DFT-r2SCAN gives Eu3O10Re2 in No. 12 a computed band-gap energy (incl. SOC) of 0.00 eV.

DFT-r2SCAN gives Mg4PtZn3 in No. 123 an absorptive part of the interband relative permittivity at 3 eV of 6.1 and an absorptive part of the interband relative permittivity at 5 eV of 2.3.

PBEsol+SOC predicts that C49 HfSi2 has a superconducting Tc (mu* = 0.10) of 0.00 K and a superconducting Tc (mu* = 0.16) of 0.00 K.

DFT-r2SCAN gives PtRhVZn in No. 99 a Weiss constant θ of 201 K.